According to r2SCAN+rVV10, Cs3OCl (space group Pnma) has a mean Bader charge (Cs) of 0.77 e, a mean Bader charge (O) of -1.44 e and a mean Bader charge (Cl) of -0.86 e.
According to r2SCAN+rVV10, Cs2SnI2Cl4 (space group I4/mmm) has a mean Bader charge (Cs) of 0.87 e, a mean Bader charge (Sn) of 1.86 e, a mean Bader charge (I) of -0.46 e and a mean Bader charge (Cl) of -0.67 e.